Computed values

- tetragonal YAuNiGe2 (#119): PET-OMat-S (machine-learned potential) unit cell volume (Z = 2) 181.0 Å³
- Zr3Nb3N4 (R32): HSE06 hybrid DFT unit cell volume (hexagonal axes, 30 atoms) 394.1 Å³
- Mo3NiRh4 (I4/mmm): r2SCAN meta-GGA unit cell volume 222.6 Å³, number of atoms in the cell 16
- orthorhombic Sn5Ge2Pb3 (#44): r2SCAN meta-GGA volume of the conventional unit cell (Z = 2) 691.6 Å³, volume per atom 34.58 Å³
- rhombohedral Li3Sr3Nd3Mg17Zn3 (#160): r2SCAN meta-GGA unit cell volume (hexagonal axes) 2177 Å³, number of atoms in the cell 87
- antiperovskite Ca3SnO: r2SCAN0 volume of the conventional unit cell 111.7 Å³, number of atoms in the cell 5, volume per atom 22.34 Å³
- monoclinic Fe5Co3 (#12): DFT (PBEsol) cell volume 175.3 Å³, number of atoms in the cell 16
- orthorhombic CuInTe2 (#33): r2SCAN+rVV10 volume of the unit cell (Z = 4) 477.0 Å³, volume per atom 29.81 Å³
- triclinic BaSr2Ga3 (#2): r2SCAN+SOC unit-cell volume 430.6 Å³, number of formula units Z 2, volume per atom 35.88 Å³
- K4CdP2 (R-3m): DFT (PBEsol) unit cell volume (hexagonal axes, 21 atoms) 737.4 Å³
- orthorhombic NbIrGe (#62): r2SCAN meta-GGA unit cell volume (Z = 4) 187.2 Å³
- tetragonal NbTiSb (#129): HSE06 hybrid DFT conventional cell volume 112.0 Å³, number of atoms in the cell 6, volume per atom 18.67 Å³
- rhombohedral Sc3C2 (#166): r2SCAN meta-GGA cell volume V (hexagonal axes) 252.5 Å³, number of atoms in the cell 15
- orthorhombic LaU2Te6 (#71): DFT (PBE) cell volume 581.8 Å³, number of formula units Z 2
- hexagonal NiThSe (#194): r2SCAN meta-GGA unit cell volume (Z = 2) 116.7 Å³
- Ti2Au2InGa3 (Fmmm): DFT (PBEsol) unit cell volume 526.6 Å³, number of formula units Z 4, volume per atom 16.46 Å³